With EAM (force field), we obtain for Ta6W in R-3 a conventional cell volume (hexagonal axes) of 370.5 Å³ and a number of formula units Z of 3. Calculations on VTi₃C₂P₂ in P-3m1 with r²SCAN yield a unit cell volume (16 atoms) of 194.5 Å³. With r2SCAN+U, we obtain for UCu₂RbBr₈ in P-1 a unit cell volume of 419.9 Å³ and a number of atoms in the cell of 12. With r²SCAN, we obtain for BeZnGe₂N₄ in I-4 a unit cell volume (16 atoms) of 163.7 Å³. With SevenNet-0 (machine-learned potential), we obtain for Ga₃AlCaO₇ in P1 a conventional cell volume of 329.2 Å³ and a number of atoms in the cell of 24. With TM, we obtain for Ni₅PdPtMn in P4/mmm a unit-cell volume (8 atoms) of 95.73 Å³. With r2SCAN+rVV10, we obtain for RuNb₄ in Fmmm a unit-cell volume of 339.3 Å³, a number of formula units Z of 4 and a volume per atom of 16.97 Å³. With r²SCAN, we obtain for Ca7V3N9 in P21/m a volume of the conventional unit cell of 536.9 Å³ and a number of atoms in the cell of 38. With r²SCAN, we obtain for Pt₂NbW in Cmmm a unit cell volume (Z = 2) of 125.8 Å³. Calculations on RuW in R-3m with MACE-MPA-0 (machine-learned potential) yield a unit cell volume (hexagonal axes) of 90.81 Å³, a number of atoms in the cell of 6 and a volume per atom of 15.13 Å³. Calculations on RhHfLiSi in F-43m with vdW-DF3-opt1 yield a unit-cell volume (16 atoms) of 229.1 Å³. With PET-MAD-S 1.6 (machine-learned potential), we obtain for TiHfH₄ in R-3m a volume of the conventional unit cell (hexagonal axes) of 143.4 Å³ and a number of formula units Z of 3. Calculations on Ga₃Rh in Pm-3m with PBE yield a unit cell volume of 62.27 Å³ and a number of formula units Z of 1. With r²SCAN, we obtain for GaSc₂Y₃N₆ in P2/m a unit-cell volume of 156.1 Å³, a number of formula units Z of 1 and a volume per atom of 13.01 Å³. With PBE, we obtain for RuZrSi in P-62m a unit cell volume (Z = 3) of 144.3 Å³. Calculations on In3NPAs in Cm with PBEsol yield a cell volume (Z = 2) of 268.4 Å³. Calculations on CrInSe₂ in R3m with r²SCAN yield a volume of the unit cell (hexagonal axes) of 274.1 Å³ and a number of formula units Z of 3. With MACE-MPA-0 (machine-learned potential), we obtain for Li₃SeS₂ in P4/mmm a cell volume of 93.96 Å³ and a number of formula units Z of 1. Calculations on GeSiO₄ in Cc with rigid-ion Morse (force field) yield a unit cell volume of 363.0 Å³, a number of formula units Z of 4 and a volume per atom of 15.13 Å³. Calculations on Sn₄MnTc in I422 with r²SCAN yield a unit cell volume (Z = 2) of 242.0 Å³. Calculations on NiCa₂P in Amm2 with PBEsol yield a cell volume V of 168.4 Å³, a number of formula units Z of 2 and a volume per atom of 21.05 Å³. Calculations on TiBi in Fm-3m with PBEsol yield a unit cell volume (8 atoms) of 183.4 Å³. With HSE06, we obtain for ZnMg₃O₄ in P4/mmm a conventional cell volume of 75.28 Å³ and a number of formula units Z of 1. With r²SCAN, we obtain for ZnCdCa₂S₄ in I-42m a unit cell volume of 421.4 Å³ and a number of formula units Z of 2.